{"formula": "K2Bi8Se13", "sg": "C2/m", "xc": "r2SCAN+rVV10", "unit cell volume [Å³]": 1375, "number of formula units Z": 2}
{"formula": "PtAl7F24", "sg": "P-1", "xc": "r2SCAN0", "unit cell volume [Å³]": 367.0, "number of formula units Z": 1}
{"formula": "BaSrCu5O8", "sg": "Pmmm", "xc": "r²SCAN", "unit cell volume (Z = 1) [Å³]": 223.4}
{"formula": "Zr2W", "sg": "C2/m", "xc": "GGA-PBEsol", "unit cell volume [Å³]": 236.2, "number of formula units Z": 4, "volume per atom [Å³]": 19.68}
{"formula": "Heusler ZrNi2In", "xc": "PET-OMat-S (machine-learned potential)", "unit cell volume [Å³]": 251.2, "number of formula units Z": 4, "volume per atom [Å³]": 15.70}
{"formula": "Ti4N5", "sg": "I4/m", "xc": "PET-OMAD-S (machine-learned potential)", "unit cell volume [Å³]": 179.0, "number of atoms in the cell": 18, "volume per atom [Å³]": 9.947}
{"formula": "V3Zn2", "sg": "I4/mmm", "xc": "r²SCAN", "unit cell volume (10 atoms) [Å³]": 137.2}
{"formula": "NiS6F2", "sg": "P-1", "xc": "DFT-LDA", "unit cell volume [Å³]": 147.1, "number of atoms in the cell": 9, "volume per atom [Å³]": 16.35}
{"formula": "Pb3CdSe2Te2", "sg": "R-3m", "xc": "HSE", "unit cell volume (hexagonal axes) [Å³]": 722.1, "number of atoms in the cell": 24}
{"formula": "CaMg2Hf9N3", "sg": "P-3m1", "xc": "GGA-PBEsol", "unit cell volume [Å³]": 266.7, "number of atoms in the cell": 15}
{"formula": "Al6N5Sb", "sg": "Cm", "xc": "PET-OMat-S (machine-learned potential)", "unit cell volume [Å³]": 312.4, "number of formula units Z": 2}
{"formula": "EuGa2Se4", "sg": "Fddd", "xc": "DFT-LDA", "unit cell volume (Z = 32) [Å³]": 5428}